Within PET-OMat-S (machine-learned potential), intermetallic ReAg in Pm-3m, No. 221 is found to have a volume of the unit cell (2 atoms) of 31.58 Å³.
Within r2SCAN+rVV10, ZnGeIn2O5 in P3m1, No. 156 is found to have a unit cell volume of 112.7 Å³ and a number of atoms in the cell of 9.